| Formula | Space group | Theory | Drude plasma frequency [eV] | Square root of the mean-square Fermi velocity [×10⁵ m/s] | Figure of merit ρ0λ [×10⁻¹⁶ Ω m²] | Smallest intraband plasma frequency [eV] | Largest principal plasma frequency [eV] | Product of resistivity and electron mean free path along the most favourable axis [×10⁻¹⁶ Ω m²] |
|---|---|---|---|---|---|---|---|---|
| MgPd7Se2 | I4/mmm | r2SCAN | 3.83 | 3.58 | 14.2 | 3.67 | 4.13 | 13.7 |